DFT results

Calculations on rhombohedral V₄Mo (R3̄m, No. 166) with r2SCAN (remark: the magnetic order is undecided) yield a net moment of 0.00 μB per formula unit.
Calculations on ZrIBr2 (C2) with r2SCAN+rVV10 yield a net moment of 0.00 μB per formula unit.
Calculations on tetragonal W₁₅Pd₃In₂ (P4/mmm, No. 123) with r2SCAN yield a net moment of 0.00 μB per formula unit.
With r2SCAN, we obtain for tetragonal MnCdAl₂ (I4/mmm, No. 139) a net moment of 0.00 μB per formula unit.
With r2SCAN+U, we obtain for super-tetragonal bismuth ferrite a net moment of 0.00 μB per formula unit.
Calculations on ErBi2O4I (P4/mmm) with r2SCAN (remark: 4f moments left out) yield a net moment of 0.00 μB per formula unit.
Calculations on AcMnTeO6 (P-31m) with LAK (remark: not the ground state) yield a net moment of 2.99 μB per formula unit.
With r2SCAN, we obtain for monoclinic Lu₃GaO₆ (P2₁/c, No. 14) a net moment of 0.00 μB per formula unit.